Calculated properties

## TlSbS2 (P2/c)
r2SCAN+rVV10 results
crystallographic density D_x: 6.04 g cm⁻³
cohesive energy: 3.22 eV per atom
experimental value: TlSbS2 (weissbergite, P-1): density 5.79 g/cm³